Formula  Symmetry  Functional  Theoretical density [g/cm³]  Signed distance to the hull of all other phases (positive above) [meV per atom]  Cohesion energy [eV per atom]
PbAgTeF  #129  r²SCAN+rVV10  8.64  18  3.52